First-principles data

Formula; Space group; Theory; Result
Ni₃PtSi₂; P3̄m1; PBE; volume of the conventional unit cell (6 atoms) 71.52 Å³
ordered In₀.₂₅Ga₀.₂₅Al₀.₅N; P3m1; PET-OMAD-S (machine-learned potential); "volume of the conventional unit cell 95.19 Å³; number of atoms in the cell 8"
MgPb₂SSe₂; Imm2; HSEsol+SOC; "volume of the conventional unit cell 296.1 Å³; number of atoms in the cell 12"
CrGa2; P6/mmm; PET-OMat-S (machine-learned potential); "volume of the conventional unit cell (Z = 1) 44.93 Å³; volume per atom 14.98 Å³"
IrPtW₂; Cmmm; OFR2; "volume of the conventional unit cell (Z = 2) 119.6 Å³; volume per atom 14.95 Å³"
S₂TlY; R3m; r2SCAN; volume of the conventional unit cell (hexagonal axes, Z = 3) 316.3 Å³
Y2TaNbSi2; P-4m2; r2SCAN; "volume of the conventional unit cell 124.5 Å³; number of formula units Z 1"
C15 TaV₂; -; optB88-vdW; "volume of the conventional unit cell (24 atoms) 359.0 Å³; volume per atom 14.96 Å³"
Cd₃Hg₂S₄Se; Imm2; PBEsol; "volume of the conventional unit cell 411.2 Å³; number of formula units Z 2"
MgSc2S4; Fd-3m; r2SCAN+rVV10; volume of the conventional unit cell (Z = 8) 1201 Å³
B₂MgO₄; P4̄2m; r2SCAN; "volume of the conventional unit cell 57.96 Å³; number of atoms in the cell 7; volume per atom 8.280 Å³"
ordered TiCl₁.₅I₀.₅Br; Pm; optB88-vdW; "volume of the conventional unit cell 219.5 Å³; number of atoms in the cell 8"